First-principles data

LaMnNi3Al (space group P-6m2)
functional: DFT (r2SCAN)
total spin moment per formula unit: 4.10 μB

FeAlF5 (space group Immm, orthorhombic)
functional: r2SCAN+U
magnetic moment per formula unit: 0.00 μB

Ca7CdTi16O40 (space group Fmm2, orthorhombic)
functional: r2SCANh
net magnetic moment: 0.00 μB per formula unit

MnO (space group Cmc21)
functional: HSE12s
remark: doubtful: it relaxed to a cell whose proportions differ from the given one's by over 8%
magnetic moment: 0.00 μB/formula unit

ScMnNi4 (space group F-43m)
functional: DFT (r2SCAN)
net moment: 5.53 μB/formula unit

BaAl2As2 (space group P63/mmc, hexagonal)
functional: r2SCAN+rVV10
net moment: 0.00 μB/formula unit

Zn3Si2As6H4 (space group I212121, orthorhombic)
functional: r2SCANh
total magnetic moment: 0.00 μB/formula unit

GdRu2Si2 (space group I4/mmm, tetragonal)
functional: r2SCAN+rVV10
net magnetic moment: 7.21 μB per formula unit

Li24(PO3)(PO4)7 (space group Cm, monoclinic)
functional: r2SCAN+rVV10
net moment: 0.00 μB/formula unit

Al2Hf5N3 (space group R-3m)
functional: DFT (r2SCAN)
total magnetic moment: 0.00 μB/formula unit

RbPu2S6 (space group Immm, orthorhombic)
functional: r2SCAN+rVV10
total magnetic moment: 9.0 μB/formula unit

WMoN4 (space group P63/mmc, hexagonal)
functional: DFT (r2SCAN)
total magnetic moment: 0.00 μB/formula unit

MnO2 (space group I41/amd)
functional: DFT-PBEsol
remark: not the ground state
total spin moment: 3.00 μB/formula unit

AgCd (space group Pm-3m, cubic)
functional: DFT (r2SCAN)
M_tot: 0.00 μB per formula unit

Na2Ba2OTe2 (space group I4/mmm, tetragonal)
functional: hybrid DFT (HSE06)
total spin moment: 0.00 μB/formula unit

Mn6GaGe (space group P-6m2)
functional: DFT (LDA)
total spin moment: 14.34 μB/formula unit

Hf3CoSi3 (space group C2/m, monoclinic)
functional: DFT (r2SCAN)
net magnetic moment: 0.00 μB per formula unit

Cr(PO4)F (space group C2/c, monoclinic)
functional: r2SCAN+U
magnetic moment per formula unit: 2.00 μB

Pb2HfRuO6 (space group Fm-3m)
functional: SCAN
remark: doubtful: the run may have ended in a false, metastable or unconverged electronic or spin state
net moment per formula unit: 0.00 μB

β-MgMoO4 (space group C2/m)
functional: DFT (r2SCAN)
total spin moment: 0.00 μB/formula unit

Th2AlBi (space group Fm-3m, cubic)
functional: DFT (r2SCAN)
total magnetic moment: 0.00 μB/formula unit

RhPt2Pd2Au3 (space group P2/m, monoclinic)
functional: DFT-PBE
remark: doubtful: the k-mesh, or the interpolation on it, may be too coarse; another spin order may be lower
total magnetic moment per formula unit: 1.05 μB

CsOsF6 (space group R-3m)
functional: AM05
remark: other calculations of this phase find no net moment
net moment per formula unit: 3.00 μB

Co6CuAg (space group Pmm2)
functional: PBEsol+SOC
remark: another spin order may be lower
net magnetic moment: 10.15 μB/formula unit